Task: estimate the r2SCAN+rVV10 and r2SCAN result for Ba2YGaTe5 (Cmc21).
Answer: average electronic contribution to the dielectric constant 7.57

Q: What does DFT-HSE06 give for tetragonal Cu₂NiPt (I4/mmm) (remark: doubtful: it includes the strain energy of another functional's geometry)?
A: The ΔEf is -0.04 eV per atom.